| Crystal | Space group | Theory | Remark | E_mix (ref. BaTe and BaSe, both Pm-3m) [meV atom⁻¹] |
|---|---|---|---|---|
| Ba4TeSe3 | Im-3m | PET-OMAD-S (machine-learned potential) | doubtful: the cell and its end members may not have kept one structure | 25.76 |